Simulation summary

Within r2SCAN with spin–orbit coupling, TiCoRhSi [F-43m] is found to have an orbital magnetic moment of titanium with spins along the a axis of 0.007 μ_B, an orbital magnetic moment of cobalt with spins along the a axis of 0.034 μ_B and an orbital magnetic moment of rhodium with spins along the a axis of 0.006 μ_B.
Ta4MnNi [I422] was studied in r2SCAN with spin–orbit coupling, where its orbital magnetic moment of manganese with spins along the a axis equals -0.047 μ_B and its orbital magnetic moment of nickel with spins along the a axis equals 0.017 μ_B.
Within r2SCAN with spin–orbit coupling, full-Heusler Rh2MnSb [Fm-3m] is found to have an orbital magnetic moment of rhodium with spins along the a axis of 0.037 μ_B and an orbital magnetic moment of manganese with spins along the a axis of 0.016 μ_B.
Within r2SCAN with spin–orbit coupling, SrFeCoGe2 [I-4m2] is found to have a Fe orbital moment for magnetization along [1 −1 0] of 0.070 μ_B, a Co orbital moment for magnetization along [1 −1 0] of 0.067 μ_B and an orbital moment per Co atom (M ∥ c) of 0.078 μ_B.
LaCo2SiP [I4mm] was studied in r2SCAN with spin–orbit coupling, where its orbital moment per La atom (M ∥ c) equals -0.001 μ_B, its orbital moment per Co atom (M ∥ c) equals 0.027 μ_B and its orbital magnetic moment of silicon with spins along the a axis equals 0.000 μ_B.
YTa2Fe2 [I4/mmm] was studied in r2SCAN with spin–orbit coupling, where its orbital moment per Fe atom (M ∥ c) equals 0.039 μ_B.
Cr3Rh4Si [I4/mmm] was studied in r2SCAN with spin–orbit coupling, where its orbital moment per Rh atom (M ∥ c) equals 0.007 μ_B and its orbital magnetic moment of rhodium with spins along the a axis equals 0.007 μ_B.
CaCr2Al20 [Fd-3m] was studied in r2SCAN with spin–orbit coupling, where its orbital magnetic moment of chromium with spins along the a axis equals -0.008 μ_B.
Ni3Zn [Pm-3m] was studied in r2SCAN with spin–orbit coupling, where its orbital magnetic moment of nickel with spins along the a axis equals 0.034 μ_B.
ZrCoCuIn [F-43m] was studied in r2SCAN with spin–orbit coupling, where its Co orbital moment for magnetization along [1 −1 1] equals 0.063 μ_B, its Zr orbital moment for magnetization along [110] equals 0.000 μ_B and its Co orbital moment for magnetization along [110] equals 0.067 μ_B.
Within r2SCAN with spin–orbit coupling, CoRh4Al5 [P4/mmm] is found to have an orbital moment per Co atom (M ∥ c) of 0.020 μ_B.
Ba3Fe2PtO9 [P63mc] was studied in r2SCAN with spin–orbit coupling, where its orbital moment per Pt atom (M ∥ c) equals 0.025 μ_B and its orbital magnetic moment of platinum with spins along the a axis equals 0.035 μ_B.